Computed values

r2SCAN gives orthorhombic YAlGeO5 (Pbam) a compression modulus of 198 GPa.
r2SCAN+rVV10 gives Tl2B2Se7 (C2/c) a compression modulus of 24 GPa.
r2SCAN gives orthorhombic nickel diphosphide (NiP2) (Pnnm) a compression modulus of 153 GPa.
PBEsol gives cubic Zr4CO3 (Pm-3m) a compression modulus of 235 GPa.